We ran r2SCAN+rVV10 with HSE06 band edges on F on O's site in TiSnO3 in P21/m (site 2e at 0.81 0.25 0.33) and found that its ε(1+/0) − E$_v$ is 2.18 eV, its E$_c$ − ε(1+/0) is 0.91 eV, its ε(0/1-) − E$_v$ is 2.66 eV and its E$_c$ − ε(0/1-) is 0.42 eV.
When a Ta substitutional on Zr ($\mathrm{Ta_{Zr}}$) in monoclinic ZrO$_2$ in P2$_1$/c, No. 14 is calculated with HSE06 (remark: further charges may be stable), the ε(1+/0) − E$_v$ is 4.57 eV and the E$_c$ − ε(1+/0) is 0.69 eV.
When an As substitutional on Ge ($\mathrm{As_{Ge}}$) in GeS$_2$ in I$\bar{4}$2d, No. 122 is calculated with DD-RSH-CAM, the ε(1+/0) − E$_v$ is 2.42 eV, the E$_c$ − ε(1+/0) is 2.01 eV, the ε(0/1-) − E$_v$ is 2.45 eV and the E$_c$ − ε(0/1-) is 1.97 eV.
When a Nd substitutional on Mg ($\mathrm{Nd_{Mg}}$) in GaMg$_2$SbN$_4$ in Pmn2$_1$, No. 31 is calculated with r2SCAN with HSE06 band edges (remark: 4f levels left out), the ε(1+/0) − E$_v$ is 2.61 eV and the E$_c$ − ε(1+/0) is 0.03 eV.
When a Ca substitutional on Tb ($\mathrm{Ca_{Tb}}$) in Tb$_2$S$_3$ in Pnma, No. 62 (site 4c at 0.19 0.25 0.5) is calculated with HSE06 (remark: 4f levels left out), the ε(1+/1-) − E$_v$ is 0.30 eV and the E$_c$ − ε(1+/1-) is 1.02 eV.
We ran HSE06 on a Mo self-interstitial ($\mathrm{Mo_{i}}$) in MoMg$_3$N$_4$ in Pmn2$_1$, No. 31 (remark: further charges may be stable) and found that its ε(2+/1+) − E$_v$ is 2.63 eV, its E$_c$ − ε(2+/1+) is 1.62 eV, its ε(1+/0) − E$_v$ is 3.37 eV and its E$_c$ − ε(1+/0) is 0.88 eV.
We ran HSE06 on a N substitutional on Se ($\mathrm{N_{Se}}$) in In$_2$ZnTeSe$_3$ in P1, No. 1 (site 1a at 0.39 0.92 0.26) (remark: further charges may be stable) and found that its ε(0/1-) − E$_v$ is 0.64 eV and its E$_c$ − ε(0/1-) is 1.02 eV.
When a Sc vacancy ($\mathrm{V_{Sc}}$) in ScCuS$_2$ in P3m1, No. 156 is calculated with r2SCAN with HSE06 band edges (remark: further charges may be stable), the ε(1+/3-) − E$_v$ is 0.30 eV and the E$_c$ − ε(1+/3-) is 1.59 eV.
We ran HSE06 on a Li–Li defect pair ($\mathrm{Li_{Zn}}$–$\mathrm{Li_{Zn}}$) in cubic ZnSe and found that its ε(0/2-) − E$_v$ is 0.52 eV and its E$_c$ − ε(0/2-) is 1.90 eV.
We ran r2SCAN with HSE06 band edges on interstitial Se in MgZn2Se3 in Cc (remark: further charges may be stable) and found that its ε(1+/0) − E$_v$ is 0.37 eV, its E$_c$ − ε(1+/0) is 2.42 eV, its ε(0/2-) − E$_v$ is 2.78 eV and its E$_c$ − ε(0/2-) is 0.00 eV.
When interstitial H in Cu2In2Te3S in C2 is calculated with r2SCAN+rVV10 with HSE06 band edges, the ε(1+/1-) − E$_v$ is 0.63 eV and the E$_c$ − ε(1+/1-) is 0.36 eV.
We ran HSE06 on an O substitutional on Bi ($\mathrm{O_{Bi}}$) in Bi$_2$Mg$_2$Sr in P$\bar{3}$m1, No. 164 and found that its ε(1+/0) − E$_v$ is 0.67 eV, its E$_c$ − ε(1+/0) is 0.46 eV, its ε(0/1-) − E$_v$ is 0.99 eV and its E$_c$ − ε(0/1-) is 0.13 eV.
When Ir on Ti's site in rutile TiO2 in P42/mnm is calculated with HSE06, the ε(3+/2+) − E$_v$ is 0.26 eV, the E$_c$ − ε(3+/2+) is 3.14 eV, the ε(2+/1+) − E$_v$ is 0.88 eV, the E$_c$ − ε(2+/1+) is 2.53 eV, the ε(1+/0) − E$_v$ is 1.43 eV and the E$_c$ − ε(1+/0) is 1.97 eV.
We ran r2SCAN with HSE06 band edges on interstitial H in sulvanite-type Cu3TaS4 in P-43m and found that its ε(1+/0) − E$_v$ is 1.42 eV, its E$_c$ − ε(1+/0) is 1.50 eV, its ε(0/1-) − E$_v$ is 1.77 eV and its E$_c$ − ε(0/1-) is 1.15 eV.
We ran HSE06 on a W substitutional on Sb ($\mathrm{W_{Sb}}$) in ScGeSbO$_6$ in P4$_2$nm, No. 102 and found that its ε(1+/0) − E$_v$ is 2.64 eV and its E$_c$ − ε(1+/0) is 1.15 eV.
We ran r2SCAN with HSE06 band edges on a B substitutional on Ge ($\mathrm{B_{Ge}}$) in B20 RuGe in P2$_1$3, No. 198 and found that its ε(0/1-) − E$_v$ is 0.01 eV and its E$_c$ − ε(0/1-) is 0.60 eV.
We ran HSE06 on a S vacancy ($\mathrm{V_{S}}$) in GaCdPS in R3m, No. 160 and found that its ε(2+/0) − E$_v$ is 0.62 eV and its E$_c$ − ε(2+/0) is 1.51 eV.
When Nb on Hf's site in Na5Hf2F13 in C2/m is calculated with HSE06, the ε(1+/0) − E$_v$ is 5.01 eV, the E$_c$ − ε(1+/0) is 4.01 eV, the ε(0/1-) − E$_v$ is 6.86 eV and the E$_c$ − ε(0/1-) is 2.16 eV.
We ran r2SCAN+rVV10 with HSE06 band edges on a Sb substitutional on Te ($\mathrm{Sb_{Te}}$) in Cs$_2$Te$_3$ in Cmc2$_1$, No. 36 (site 4a at 0 0.28 0.65) and found that its ε(1+/0) − E$_v$ is 0.25 eV, its E$_c$ − ε(1+/0) is 0.91 eV, its ε(0/1-) − E$_v$ is 1.08 eV and its E$_c$ − ε(0/1-) is 0.08 eV.
We ran PBE0 on a Na–vacancy defect pair ($\mathrm{Na_{Zn}}$–$\mathrm{V_{Zn}}$) in B4 ZnO (remark: the host may rearrange around Na_Zn–v_Zn(0)) and found that its ε(0/2-) − E$_v$ is 1.59 eV.
We ran r2SCAN with HSE06 band edges on an As vacancy ($\mathrm{V_{As}}$) in cristobalite-type BAsO$_4$ (remark: further charges may be stable) and found that its ε(1-/3-) − E$_v$ is 4.53 eV and its E$_c$ − ε(1-/3-) is 2.33 eV.
We ran HSE06 on a S vacancy ($\mathrm{V_{S}}$) in Nb$_2$Cs$_5$S$_4$Cl$_9$ in Immm, No. 71 and found that its ε(0/1-) − E$_v$ is 2.32 eV and its E$_c$ − ε(0/1-) is 0.37 eV.
When a Te vacancy ($\mathrm{V_{Te}}$) in YLaTe$_3$ in Cmcm, No. 63 (site 8f at 0 0.35 0.56) is calculated with r2SCAN+rVV10 with HSE06 band edges (remark: further charges may be stable), the ε(2+/1+) − E$_v$ is 0.48 eV, the E$_c$ − ε(2+/1+) is 0.09 eV, the ε(1+/0) − E$_v$ is 0.55 eV and the E$_c$ − ε(1+/0) is 0.02 eV.
We ran DD-RSH-CAM on interstitial H in LiC2O2 in C2/m and found that its ε(1+/1-) − E$_v$ is 3.11 eV and its E$_c$ − ε(1+/1-) is 2.44 eV.
We ran HSE06 on a Si substitutional on Al ($\mathrm{Si_{Al}}$) in zinc-blende AlP (remark: further charges may be stable) and found that its ε(1+/0) − E$_v$ is 2.24 eV and its E$_c$ − ε(1+/0) is 0.05 eV.
We ran HSE06 on O on P's site in BeCdSi2P4 in I-4 and found that its ε(1+/1-) − E$_v$ is 1.20 eV and its E$_c$ − ε(1+/1-) is 0.85 eV.
We ran r2SCAN with HSE06 band edges on a N substitutional on O ($\mathrm{N_{O}}$) in SnSr$_6$O$_8$ in Fm$\bar{3}$m, No. 225 (site 24e at 0.21 0 0) (remark: further charges may be stable) and found that its ε(3+/1+) − E$_v$ is 1.20 eV, its E$_c$ − ε(3+/1+) is 2.77 eV, its ε(1+/0) − E$_v$ is 1.38 eV, its E$_c$ − ε(1+/0) is 2.59 eV, its ε(0/1-) − E$_v$ is 2.63 eV and its E$_c$ − ε(0/1-) is 1.34 eV.
We ran HSE06 on a Ta self-interstitial ($\mathrm{Ta_{i}}$) in β-TaLi$_3$O$_4$ in C2/c, No. 15 and found that its ε(5+/3+) − E$_v$ is 3.69 eV, its E$_c$ − ε(5+/3+) is 2.52 eV, its ε(3+/2+) − E$_v$ is 4.28 eV, its E$_c$ − ε(3+/2+) is 1.93 eV, its ε(2+/1+) − E$_v$ is 4.36 eV and its E$_c$ − ε(2+/1+) is 1.86 eV.
We ran r2SCAN with HSE06 band edges on a N substitutional on Se ($\mathrm{N_{Se}}$) in HgCu$_2$SiSe$_4$ in Pmn2$_1$, No. 31 (site 2a at 0 0.29 0.84) and found that its ε(0/1-) − E$_v$ is 0.04 eV and its E$_c$ − ε(0/1-) is 1.01 eV.
When a C substitutional on O ($\mathrm{C_{O}}$) in NbCuO$_3$ in P2$_1$/c, No. 14 (site 4e at 0.05 0.06 0.81) is calculated with r2SCAN with HSE06 band edges, the ε(2+/0) − E$_v$ is 0.49 eV, the E$_c$ − ε(2+/0) is 1.33 eV, the ε(1-/2-) − E$_v$ is 1.42 eV and the E$_c$ − ε(1-/2-) is 0.40 eV.
We ran r2SCAN with HSE06 band edges on Mg on the Sm site in BaSm2PtO5 in P4/mbm, #127 (remark: further charges may be stable; 4f levels left out) and found that its ε(0/1-) − E$_v$ is 0.64 eV and its E$_c$ − ε(0/1-) is 3.26 eV.
We ran HSE06 on Mn on Nb's site in Sr4Nb2O9 in P63/m and found that its ε(1+/0) − E$_v$ is 0.61 eV, its E$_c$ − ε(1+/0) is 4.81 eV, its ε(0/1-) − E$_v$ is 1.30 eV, its E$_c$ − ε(0/1-) is 4.12 eV, its ε(1-/2-) − E$_v$ is 3.91 eV and its E$_c$ − ε(1-/2-) is 1.50 eV.